Simulation summary

When ordered In0.75Ga0.25N (space group No. 31) is calculated with r2SCAN meta-GGA, the density is 6.77 g/cm³, the energy above competing phases is 15 meV/atom and the cohesive energy is 3.87 eV/atom.
When L-Ta3LiO8 is calculated with r2SCAN meta-GGA, the density is 8.20 g/cm³, the energy above competing phases is -11 meV/atom and the cohesive energy is 7.06 eV/atom.
We ran r2SCAN meta-GGA on amorphous Co89P11 (remark: a learned potential made the glass) and found that its density is 8.479 g/cm³, its mean coordination is 12.39, its mean bond length is 2.497 Å and its formation energy is 0.001 eV/atom.
When amorphous silicon yttrium titanium lanthanum oxide (Y/(Si+Y+Ti+La) = 0.13, Ti/(Si+Y+Ti+La) = 0.06, La/(Si+Y+Ti+La) = 0.05) is calculated with a learned potential, the density is 2.768 g/cm³, the number density is 66.191 atoms/nm³ and the mean coordination of the cations is 4.429.
When W–Ir–Fe metallic glass (58 at.% W, 25 at.% Ir and 17 at.% Fe) is calculated with r2SCAN meta-GGA (remark: a learned potential made the glass; some cells are partly ordered), the density is 18.0 g/cm³.
We ran r2SCAN meta-GGA on AlSiP3 (space group Pnma) and found that its density is 2.76 g/cm³, its energy above competing phases is 12 meV/atom and its cohesive energy is 4.06 eV/atom.
Experiment gives GdVO3 (Pnma) a density of 7.41 g/cm³ (perovskite, from unit-cell volume). When GdVO3 (space group Pnma) is calculated with r2SCAN meta-GGA, the density is 7.40 g/cm³, the energy above competing phases is -64 meV/atom and the cohesive energy is 6.69 eV/atom.
When In4Rh5Zr (space group No. 123) is calculated with r2SCAN meta-GGA (remark: elastically unstable), the density is 10.6 g/cm³.